Simulation summary

single-layer SnS$_2$ supported on Pd(100); r²SCAN+rVV10 with HSE06 band edges (remark: this method failed a lab check: a barrier's change between two contacts, against spectra); barrier height Φ$_{Bn}$: 0.405 eV; barrier height Φ$_{Bp}$: 2.059 eV
monoclinic Li$_2$O$_3$Tc in #15; r2SCAN; V/N: 8.9 Å³/atom